Simulation summary

Ba6Pt2S [R-3, rhombohedral] by DFT-r2SCAN => C15 1.0 GPa
HfSnF6 [Fm-3m, cubic] by DFT-r2SCAN => C11 124 GPa, C12 19.8 GPa, C44 3.4 GPa